Calculated properties

DFT-HSE06 predicts that CsSn2GeSb3 (Pnma) has a unit cell volume (Z = 4) of 1037 Å³ and a volume per atom of 37.04 Å³.

PET-OMAD-S (machine-learned potential) gives the aluminum gallium selenide Al3GaSe6 (Cm) a unit cell volume of 548.0 Å³, a number of formula units Z of 2 and a volume per atom of 27.40 Å³.

DFT-PBE predicts that the vanadium hafnium molybdenum selenide V2HfMoSe8 (Cmmm) has a unit cell volume of 544.1 Å³ and a number of atoms in the cell of 24.

DFT-PBEsol predicts that intermetallic Mg4In4Sn (Cm) has a unit cell volume of 416.1 Å³, a number of formula units Z of 2 and a volume per atom of 23.12 Å³.

PET-OMat-S (machine-learned potential) predicts that intermetallic Au2AgIn (P-6m2) has a unit cell volume of 90.44 Å³ and a number of atoms in the cell of 4.

DFT-PBEsol gives MgCu2GeTeSe3 (Cm) a unit cell volume of 377.0 Å³, a number of atoms in the cell of 16 and a volume per atom of 23.56 Å³.

DFT (LDA) predicts that the magnesium tin fluoride MgSnF6 (Fm-3m) has a unit cell volume (32 atoms) of 473.7 Å³.

r2SCAN+rVV10 predicts that the barium zinc sulfide BaZnS2 (Cmc2_1) has a unit cell volume of 390.7 Å³ and a number of atoms in the cell of 16.

r2SCAN+U predicts that the sodium cobalt fluoride Na3CoF6 (P2_1/c) has a unit cell volume of 243.0 Å³ and a number of atoms in the cell of 20.

DFT-PBEsol predicts that NaInGeF6 (P312) has a unit cell volume (9 atoms) of 152.2 Å³ and a volume per atom of 16.91 Å³.

DFT-r2SCAN gives the yttrium scandium indium nitride YScInN3 (Cm) a unit cell volume (Z = 4) of 311.6 Å³.

DFT-PBEsol predicts that Pb2FeNbO6 (Fm-3m) (remark: not the ground state) has a unit cell volume (40 atoms) of 504.0 Å³.

r2SCAN+rVV10 gives InSiS (P2/m) a unit cell volume (72 atoms) of 1550 Å³.

DFT-r2SCAN gives Hf2TiCo4Sn (I4/mmm) a unit cell volume (Z = 2) of 240.6 Å³.

BLYP predicts that the cesium tin hydride CsSnH (Ama2) has a unit cell volume of 458.0 Å³, a number of formula units Z of 4 and a volume per atom of 38.16 Å³.

DFT-r2SCAN gives Ag3Hg2AsI4 (I-4m2) a unit cell volume (20 atoms) of 702.4 Å³.

DFT-r2SCAN gives the vanadium chromium aluminum carbide VCrAlC (P-3m1) a unit cell volume (Z = 2) of 92.96 Å³ and a volume per atom of 11.62 Å³.

DFT-r2SCAN gives Ca2Cu2Zn3 (C2/m) a unit cell volume of 264.0 Å³ and a number of formula units Z of 2.

SCAN gives CuAl2O4 spinel a unit cell volume (56 atoms) of 524.2 Å³.

DFT-r2SCAN predicts that intermetallic Ca2CuIn (I4/mmm) has a unit cell volume (Z = 4) of 407.5 Å³.

rev-vdW-DF2 gives Hf2TiSe4Te2 (C2/m) a unit cell volume (Z = 2) of 465.3 Å³.

LAK gives Rb2SeI4 (I4/mmm) a unit cell volume of 656.5 Å³ and a number of atoms in the cell of 14.

DFT-r2SCAN gives La8NiRh5 (I-4) a unit cell volume (Z = 2) of 723.5 Å³.

r2SCAN+rVV10 predicts that AlBAs2 (Amm2) has a unit cell volume of 437.7 Å³, a number of formula units Z of 6 and a volume per atom of 18.24 Å³.